DFT results

Q: What does r2SCAN+rVV10 give for rhombohedral ordered Ge2TeI0.5Br1.5 (space group R3m)?
A: The cell volume V (hexagonal axes) is 870.9 Å³ and the number of atoms in the cell is 30.

Q: What does r2SCAN+rVV10 give for orthorhombic Sb2Te2S (space group Pnma)?
A: The cell volume V is 636.2 Å³ and the number of formula units Z is 4.

Task: estimate the PBEsol+D3 result for Ag (space group Im-3m).
Answer: cell volume V 32.55 Å³ and number of atoms in the cell 2

Task: estimate the DFT (r2SCAN) result for Nb3Mo13 (space group Amm2).
Answer: cell volume V (32 atoms) 512.9 Å³

Task: estimate the DFT (PBEsol) result for Ac2S2Te (space group P-3m1).
Answer: cell volume V 160.4 Å³ and number of formula units Z 1

Q: What does PBEsol+D3 give for tetragonal Cu2SrSe2 (space group I4/mmm)?
A: The cell volume V is 192.0 Å³ and the number of formula units Z is 2.

Task: estimate the DFT (r2SCAN) result for tetragonal TaLaO4 (space group P-4m2).
Answer: cell volume V 75.17 Å³ and number of atoms in the cell 6

Task: estimate the r2SCAN+U result for orthorhombic NiLi2F5 (space group Immm).
Answer: cell volume V (Z = 2) 175.7 Å³

Task: estimate the DFT (r2SCAN) result for triclinic Mo2SnBa2N4 (space group P1).
Answer: cell volume V (Z = 3) 621.0 Å³

Q: What does DFT (PBEsol) give for rhombohedral CrCoH6 (space group R-3)?
A: The cell volume V (hexagonal axes) is 138.3 Å³ and the number of atoms in the cell is 24.

Task: estimate the DFT (r2SCAN) result for cubic Sn12Ni4Ba (space group Im-3).
Answer: cell volume V (Z = 2) 792.9 Å³

Q: What does DFT (LDA) give for MnTe (space group P63/mmc)?
A: The cell volume V (Z = 2) is 86.06 Å³.

Task: estimate the MACE-MPA-0 (machine-learned potential) result for cubic SnCaO3.
Answer: cell volume V (Z = 1) 67.30 Å³

Task: estimate the DFT (PBEsol) result for tetragonal AgNbGe2 (space group P4/nmm).
Answer: cell volume V (Z = 2) 131.0 Å³

Task: estimate the DFT (PBEsol) result for orthorhombic Al5CuO8 (space group Pmna).
Answer: cell volume V (Z = 2) 259.0 Å³ and volume per atom 9.252 Å³

Q: What does hybrid DFT (HSE06) give for NaCl-type BaO?
A: The cell volume V is 169.0 Å³ and the number of atoms in the cell is 8.